Simulation summary

LaIr$_4$Ga$_6$ (space group P$\bar{6}$m2, no. 187); DFT (r2SCAN); resistivity × MFP, worst axis: 27.4 ×10⁻¹⁶ Ω m²
La$_8$PdCu$_2$ (space group C2/m, no. 12); DFT (r2SCAN); resistivity × MFP, worst axis: 38.9 ×10⁻¹⁶ Ω m²